W(Te0.25Se0.75)2 (P63/mmc), random solid solution by HSE06 hybrid DFT -> theoretical band gap 1.47 eV
Fr2BiInI6 (Fm-3m) by HSE06 hybrid DFT -> theoretical band gap 0.44 eV